Calculated properties

PET-MAD-S 1.6 (machine-learned potential) run on rhombohedral Pb₂SnCd₂S₅ (space group R3m) finished: unit-cell volume (hexagonal axes) = 706.7 Å³, number of formula units Z = 3
DFT (r2SCAN) run on TiMoSb (space group I4/mmm) finished: cell volume V (Z = 4) = 227.6 Å³
DFT (PBE) run on Ge2Sc3SbSe4Te4 (space group C222) finished: unit cell volume = 777.0 Å³, number of formula units Z = 2
DFT (r2SCAN) run on rhombohedral V₂Ru₃Ge₂ (space group R3m) finished: cell volume V (hexagonal axes, Z = 3) = 303.7 Å³
DFT (PBEsol) run on trigonal Rb₃ClI₂ (space group P-3m1) finished: unit cell volume (6 atoms) = 261.0 Å³
hybrid DFT (HSE06) run on orthorhombic BiScSe₃ (space group Pnma) finished: unit cell volume = 544.6 Å³, number of atoms in the cell = 20, volume per atom = 27.23 Å³
DFT (PBE) run on Ni9HgTl2 (space group I4mm) finished: volume of the conventional unit cell = 320.9 Å³, number of formula units Z = 2
AM05 run on Co2GaAl (space group P4/mmm) finished: volume of the unit cell = 45.65 Å³, number of atoms in the cell = 4, volume per atom = 11.41 Å³
PBEsol+D3(BJ)-ATM run on hexagonal UZnGa (space group P6₃/mmc) finished: unit cell volume = 101.9 Å³, number of formula units Z = 2
DFT (LDA) run on orthorhombic In₂Al₂NSb₃ (space group Pmm2) finished: conventional cell volume = 198.4 Å³, number of atoms in the cell = 8
DFT (PBEsol) run on orthorhombic SnCd₃S₄ (space group Cmmm) finished: volume of the conventional unit cell (Z = 2) = 330.6 Å³, volume per atom = 20.67 Å³
DFT (r2SCAN) run on orthorhombic Nb₂SnB₃ (space group Immm) finished: unit cell volume = 632.6 Å³, number of formula units Z = 8